HSE06 gives monoclinic Tl₂Cr₂SiTe₆ [C2/m, #12] a theoretical band gap of 0.00 eV.
r²SCAN gives hexagonal ScMgAl intermetallic [P6₃/mmc, #194] a mean net atomic charge of Sc from Bader analysis of 1.27 e, a mean net atomic charge of Mg from Bader analysis of 1.42 e and a mean net atomic charge of Al from Bader analysis of -2.68 e.
r²SCAN predicts that trirutile Li₂GeF₆ has an energy above the hull (EAH) of 0.0 meV atom⁻¹, an E_coh of 4.34 eV/atom and a density of 3.66 g cm⁻³.
r²SCAN+U predicts that cubic CaNi₇O₁₂ (calcium nickel oxide) [Im3̄, #204] has a perceptual lightness L* of 60, a CIE 1976 a* coordinate of 11, a b* coordinate in CIELAB colour space of -9 and a chroma C* of 15.
r²SCAN gives Al on Hf's site next to interstitial F in monoclinic HfO2 [P21/c] (remark: Al_Hf–F_i(0) can rearrange into a lower defect; Al_Hf–F_i can rearrange into a lower defect; the host may rearrange around F_i(0); F_i can rearrange into a lower defect) an E_b (positive means attraction) for Al_Hf⁰ + Fᵢ⁰ ⇌ (Al_Hf-Fᵢ)⁰ of 1.72 eV.
HSEsol gives orthorhombic Nd₃AlSe₆ (neodymium aluminum selenide) [Cmc2₁, #36] a density of 5.69 g cm⁻³ and an energy relative to competing phases of 18 meV atom⁻¹.
r²SCAN with HSE06 band edges predicts that the F_O defect in tetragonal WO₃ (tungsten oxide) [P4̄2₁m, #113] (site 4e at 0.24 0.74 0.51, in the growth that favours it most) (remark: further charges may be stable; The perfect crystal gains by a distortion that a defect or a carrier set off in another calculation, so it is probably unstable at 0 K, and these numbers are for the undistorted form; Its formation energy is below zero at every Fermi level, so either the crystal takes up this defect in bulk, or a competing phase that would limit it isn't listed) has a ΔH_f (E_F = E_VBM + E_g/2) of -1.29 eV.
HSE06 predicts that tetragonal TaAg₂Al₃ intermetallic [P4mm, #99] has an average volume per atom of 16.7 A^3/atom.
r²SCAN predicts that stannite Ag₂ZnSnS₄ has a centre of the most intense infrared absorption band of 321 cm-1, a highest infrared intensity among the vibrational modes of 616 km/mol, a total integrated IR intensity of 1911 km/mol and a highest polar LO phonon frequency of 354 cm-1.
r²SCAN predicts that tetragonal HfTi₂Ir₃ intermetallic [P4/mmm, #123] has a d_NN(Ti–Ir) of 2.64 Å and a d_NN(Hf–Ir) of 2.89 Å.
r²SCAN+U gives monoclinic CuFeAlO₄ (copper iron aluminum oxide) [P2₁, #4] a d_NN(Fe–O) of 1.84 Å, a d_NN(Al–O) of 1.85 Å and a d_NN(Cu–O) of 1.92 Å.
r²SCAN gives orthorhombic CaAuGa₂Al intermetallic [Imm2, #44] a d_NN(Au–Ga) of 2.55 Å, a d_NN(Au–Al) of 2.59 Å, a minimum Ga–Ga interatomic distance of 2.59 Å and a d_NN(Ca–Ga) of 3.18 Å.
r²SCAN+U predicts that trirutile CoSb₂O₆ has a magnitude of the Sb quadrupole coupling constant of 52.9 MHz and a highest zero-field quadrupole resonance frequency of the Sb nuclei of 15.3 MHz.
PBEsol predicts that orthorhombic RuFeCu₄ intermetallic [Pmmm, #47] has an average volume per atom of 11.8 A^3/atom.
Boltzmann equation in r²SCAN+U predicts that trigonal Ti₂V₄O₉ (titanium vanadium oxide) [P3̄c1, #165] has a coherence fraction κ_C/κ_L at 300 K (r2SCAN+U, BTE) of 4.09 % and a r2SCAN+U BTE mode-averaged phonon linewidth normalized by frequency at 300 K of 1.04 %.
HSE06 gives triclinic C₁₃H₂₂B₂N₂Zn [P1̄, #2] a theoretical direct band gap of 5.11 eV and a theoretical band gap in the presence of spin-orbit coupling of 5.04 eV.
PBEsol+DMFT predicts that tetragonal La₂NiAl₄Ge₂ (lanthanum nickel aluminum germanide) [I4/mmm, #139] (-1.2% biaxial strain in the (100) plane) has a largest paramagnetic-state d-shell local moment at long times of 0.012 Bohr magnetons, a largest instantaneous d-shell magnetic moment of 0.964 Bohr magnetons and a quasi-particle mass in units of the bare band mass of 1.016.
PET-OMAD-S (machine-learned potential) gives a (001) slab of monoclinic NbRh intermetallic [P2/m, #10] (18.0 Å film) a surface energy γ of 2.13 J/m2.
HSE06 with spin–orbit coupling predicts that GaAs/Al0.25Ga0.75P on GaAs0.8125P0.1875(001) has a barrier height for electrons going from GaAs to Al₀.₂₅Ga₀.₇₅P of -0.049 eV, a barrier height for holes going from GaAs to Al₀.₂₅Ga₀.₇₅P of 0.514 eV, a theoretical E_g(GaAs) of 1.348 eV and a theoretical E_g(Al₀.₂₅Ga₀.₇₅P) of 1.813 eV.
r²SCAN gives cubic MgPd₂Au intermetallic [Fm3̄m, #225] a theoretical band gap of 0.00 eV.
r²SCAN+U predicts that triclinic Tl₂FeF₆ (thallium iron fluoride) [P1̄, #2] has an electric field gradient (EFG) V_zz at iron nuclei of 1.90 ×10²¹ V/m² and an EFG asymmetry (Fe) of 0.79.
r²SCAN+rVV10 predicts that trigonal Ag₆BrCl₅ [P3m1, #156] has an n-type DOS effective mass of 0.30 m_e, an effective density of states in the conduction band at 300 K of 4.1e+18 cm^-3, a CB1–CB2 separation of 0.64 eV, a hole effective mass m_p* of 1.2 m_e, a DOS effective mass m*_DOS (holes) of 2.8 m_e and a N_v at 300 K of 1.2e+20 cm^-3.
When Mg2GeSe4 (Pnma) is measured, the band gap is 2.02 eV (orthorhombic, single crystal). BLYP gives Mg2GeSe4 [Pnma] a theoretical direct band gap of 1.29 eV.
r²SCAN+rVV10 predicts that PbFCl-type BaBrF has a √⟨u²⟩ per Cartesian component for Ba at 0 K of 0.038 Å, a √⟨u²⟩ per Cartesian component for Br at 0 K of 0.049 Å and a √⟨u²⟩ per Cartesian component for F at 0 K of 0.066 Å.